compound & space group & system & theory & N(E) within ~0.4 eV of E$_F$ [states/eV per atom] & spin polarization near E$_F$ [%] & maximum spin magnetic moment on a single atom [μ_B] \\
\hline
Cr5BSi3 & P63/mcm & Ti substituting for Cr (8-fold site), 1 in 20 & DFT (PBEsol) & 0.955 & -1.72 & 0.458 \\